DFT results

Within optB88-vdW, ZrTiPd [Cmcm] is found to have a cell volume of 217.8 Å³, a number of atoms in the cell of 12 and a volume per atom of 18.15 Å³. Within revPBE, AlB2-type UB2 is found to have a unit cell volume of 33.51 Å³ and a number of atoms in the cell of 3. Al2 Ga1 Sb3 [P3m1] was studied in PET-OMAD-S (machine-learned potential), where its unit cell volume equals 173.6 Å³ and its number of atoms in the cell equals 6. Within r2SCAN, Mg1 Nb2 O4 [Pnnm] is found to have a conventional cell volume of 156.1 Å³, a number of atoms in the cell of 14 and a volume per atom of 11.15 Å³. Within r2SCANh, ordered In0.2Al0.8P [C2] is found to have a cell volume (40 atoms) of 855.2 Å³ and a volume per atom of 21.38 Å³. Nb5Te4 [I4/m] was studied in r2SCAN, where its conventional cell volume equals 399.4 Å³ and its number of atoms in the cell equals 18. Within r2SCAN, Co2 Cu1 Ge2 [Pmma] is found to have a cell volume V (10 atoms) of 125.9 Å³. As1 Ga2 La2 P2 Sb1 [Pmm2] was studied in PBE, where its unit cell volume equals 247.9 Å³, its number of formula units Z equals 1 and its volume per atom equals 30.98 Å³. Within r2SCAN+U, PbLa2O4 [R-3m] is found to have a unit-cell volume (hexagonal axes, Z = 3) of 355.9 Å³. Bi1 Ge4 Sb3 Te10 [Pm] was studied in PBEsol (remark: doubtful: the k-mesh, or the interpolation on it, may be too coarse), where its cell volume equals 550.7 Å³ and its number of formula units Z equals 1. Li2GeWO6 [R-3] was studied in PET-OMAD-S (machine-learned potential), where its conventional cell volume (hexagonal axes, 30 atoms) equals 286.2 Å³ and its volume per atom equals 9.539 Å³. Ta16AgC8As7 [P-6m2] was studied in r2SCAN, where its unit-cell volume equals 456.0 Å³ and its number of formula units Z equals 1. Ca2 Ga1 Pd2 [C2/c] was studied in r2SCAN, where its volume of the unit cell equals 426.6 Å³ and its number of formula units Z equals 4. In2 Mg1 [C2/c] was studied in SevenNet-l3i5 (machine-learned potential) (remark: doubtful), where its unit cell volume (24 atoms) equals 598.1 Å³. In6 O12 W1 [R-3] was studied in r2SCAN+D3(BJ)-ATM, where its unit cell volume (hexagonal axes) equals 698.1 Å³ and its number of atoms in the cell equals 57. Co2 Ni2 Sn1 Y1 [Cmmm] was studied in r2SCAN+rVV10, where its cell volume V equals 184.4 Å³ and its number of formula units Z equals 2. Sc1 Zn2 [P6/mmm] was studied in r2SCAN, where its volume of the conventional unit cell (Z = 1) equals 51.28 Å³. Ga1 Si1 Ta6 [P-6m2] was studied in PBEsol, where its cell volume equals 134.4 Å³ and its number of atoms in the cell equals 8. Within HSE06, F1 La1 O3 Se1 [P21/m] is found to have a volume of the conventional unit cell (12 atoms) of 235.3 Å³. Within r2SCAN+rVV10, Pd2B [C2/m] is found to have a volume of the conventional unit cell (Z = 4) of 142.3 Å³. DyWO4 [Cmmm] was studied in HSE06, where its unit cell volume equals 156.8 Å³ and its number of formula units Z equals 2. Fe5 O11 Os1 Sr1 [P63mc] was studied in r2SCAN+U, where its unit cell volume (Z = 2) equals 401.0 Å³ and its volume per atom equals 11.14 Å³. Within PBE, marcasite RuP2 is found to have a cell volume V (Z = 2) of 88.27 Å³. Within r2SCAN, Ga6 La1 [P4/nbm] is found to have a conventional cell volume of 284.5 Å³ and a number of formula units Z of 2. Within MACE-MPA-0 (machine-learned potential), Ca1 Hf2 O12 Sn2 Sr3 [P-4] is found to have a unit cell volume of 272.0 Å³ and a number of formula units Z of 1. MgInSi [P-1] was studied in r2SCAN, where its unit cell volume (72 atoms) equals 1585 Å³. Within optB86b-vdW, As1 S4 Sc4 [I4/m] is found to have a volume of the conventional unit cell of 357.2 Å³ and a number of atoms in the cell of 18. O6 Pb2 Sn1 Ti1 [Fm-3m] was studied in PBEsol, where its unit-cell volume (40 atoms) equals 511.0 Å³. Within r2SCAN+rVV10, H2 Mn1 O3 [P1] is found to have a unit-cell volume (Z = 2) of 97.68 Å³. Within vdW-DF-cx, Bi2 Sn1 Te4 [R-3m] is found to have a volume of the conventional unit cell (hexagonal axes) of 692.2 Å³ and a number of formula units Z of 3. Within AM05, Ca1 In2 Si2 [P4mm] is found to have a unit-cell volume (5 atoms) of 136.5 Å³ and a volume per atom of 27.29 Å³. NbRuN2 [Pmc21] was studied in SevenNet-0 (machine-learned potential), where its unit-cell volume (8 atoms) equals 98.83 Å³.